Simulation summary

We ran DFT-r2SCAN on Cr3La2Si4 (P21/c) and found that its V_zz(La) is 8.43 ×10²¹ V/m², its La-site field-gradient asymmetry parameter is 0.48, its size of the La NMR quadrupolar coupling C_Q is 42.0 MHz and its position of the highest-frequency peak in the lanthanum NQR spectrum is 8.78 MHz.
We ran r2SCAN+rVV10 on BaNbO3(100) on Ag(100) and found that its work of separation is 1.29 J m-2, its minimum distance across the interface d_min is 2.52 Å and its ΔΦ (film relative to the substrate) is -1.83 eV.
When Ba2Ga2TaNbO10 (P-1) (+2.4% biaxial strain in the (001) plane, other dimensions held) is calculated with DFT-r2SCAN, the average nearest-neighbor distance is 1.999 Å, the minimum distance from Nb to its nearest neighbors is 1.963 Å and the distance from niobium to the furthest atom in its first coordination sphere is 2.043 Å.
When RbCrBr3 (P-1) is calculated with DFT-HSE06, the calculated electronic band gap is 2.8 eV.
When the Cl_O defect in Cd2P6O17 (P21/c) (reduced coordinates (0.45, 0.64, 0.58), position 4e) is calculated with DFT-HSE06 (remark: By its imaginary polar vibration the perfect crystal would distort at 0 K, and these numbers are for the undistorted form), the (+1/−1) charge transition level above the VBM is 3.93 eV and the (+1/−1) charge transition level below the CBM is 2.52 eV.
We ran DFT-r2SCAN on PuNi2Si2 (I4/mmm) and found that its E_form is -0.7 eV atom⁻¹.
We ran DFT-r2SCAN on Co2WTi3 (P4/mmm) and found that its real part of the dielectric constant at a wavelength of 633 nm is 5.4 and its Im(ε) at 633 nm is 22.
When szaibelyite (Mg2B2O6H2) is calculated with DFT-r2SCAN, the single-crystal elastic constant C44 is 100 GPa, the single-crystal elastic constant C55 is 33.4 GPa, the single-crystal elastic constant C66 is 43.2 GPa, the single-crystal elastic constant C15 is -0.3 GPa, the single-crystal elastic constant C25 is -4.8 GPa and the single-crystal elastic constant C35 is -5.0 GPa.